Calculated properties

r2SCAN with spin–orbit coupling run on SrCu2GeS4 in P3_221 finished: ni(900 K) = 1.5e+16 cm^-3